compound & space group & method & unit-cell volume [Å³] & number of formula units Z \\
\hline
Sn2GeSi2C & Cm & GGA-PBEsol & 249.3 & 2 \\
InS & Pnnm & r²SCAN & 198.9 & 4 \\